DFT results

Crystal, Symmetry, Case, Functional, Remark, Result
BaZrO3, I4/mcm, Dy on Ba's site, r2SCAN with HSE06 band edges, further charges may be stable; 4f levels left out, (+/0) donor level above the valence band 4.70 eV; (+/0) donor level below the conduction band 0.00 eV
YAB (YAl3(BO3)4), -, "substitutional N on the O site, site 9e at 0.41 0 0.5", r2SCAN with HSE06 band edges, further charges may be stable, (0/−) acceptor level above the valence band 2.86 eV; (0/−) acceptor level below the conduction band 4.51 eV
Ca2Al2Sn2O9, "Pbcn, orthorhombic", Al-on-Sn antisite defect, r2SCAN with HSE06 band edges, -, (2+/+) double donor level above the valence band 0.69 eV; (2+/+) double donor level below the conduction band 4.14 eV; (+/0) donor level below the conduction band 4.08 eV; (0/−) acceptor level above the valence band 1.44 eV; (0/−) acceptor level below the conduction band 3.39 eV
alpha-quartz SiO2, "P3_221, trigonal", pair made of substitutional B on the Si site and substitutional C on the Si site, HSE06 hybrid DFT, the host may rearrange around B_Si–C_Si(+1), (+/0) donor level above the valence band 0.73 eV; (+/0) donor level below the conduction band 7.05 eV
Nb2Se9, "P-1, triclinic", H at an interstitial site, r2SCAN+rVV10 with HSE06 band edges, -, (0/−) acceptor level above the valence band 0.59 eV; (0/−) acceptor level below the conduction band 0.89 eV
SrCuSbOSe2, P21/m, Mg on Cu's site, HSE06 hybrid DFT, -, (+/−) transition level above the valence band 1.45 eV; (+/−) transition level below the conduction band 0.41 eV
wurtsalt ZnZrN2, P3m1, interstitial N, HSE06 hybrid DFT, further charges may be stable, (−/3−) transition level above the valence band 3.14 eV; (−/3−) transition level below the conduction band 0.07 eV
amorphous Si40N40O20, -, "substitutional Pb on the Si site, mean over sites", HSE06 hybrid DFT, this method failed its lab check in oxides; a learned potential made the glass, (0/−) acceptor level above the valence band 2.42 eV; (0/−) acceptor level below the conduction band 2.27 eV; (−/2−) double acceptor level above the valence band 2.02 eV; (−/2−) double acceptor level below the conduction band 2.67 eV; (0/2−) transition level above the valence band 2.22 eV; (0/2−) transition level below the conduction band 2.47 eV
Mg4Te3S, "Pmn2_1, orthorhombic", "substitutional vanadium on the Mg site, site 2a at 0 0.83 0.45", HSE06 hybrid DFT, -, (+/0) donor level above the valence band 1.17 eV; (+/0) donor level below the conduction band 2.17 eV; (0/−) acceptor level above the valence band 3.20 eV; (0/−) acceptor level below the conduction band 0.14 eV
Rb2S2, "P-62m, hexagonal", "substitutional As on the S site, site 4h at 1/3 2/3 0.18", DD-RSH-CAM, -, (+/0) donor level above the valence band 1.61 eV; (+/0) donor level below the conduction band 2.69 eV; (0/−) acceptor level above the valence band 3.13 eV; (0/−) acceptor level below the conduction band 1.17 eV
KSnPS4, "P2_1/c, monoclinic", interstitial S, DD-RSH-CAM, -, (0/2−) transition level above the valence band 2.31 eV; (0/2−) transition level below the conduction band 0.80 eV
monoclinic HfO2, P21/c, B on Hf's site, HSE06 hybrid DFT, further charges may be stable, (3+/−) transition level above the valence band 0.87 eV; (3+/−) transition level below the conduction band 4.85 eV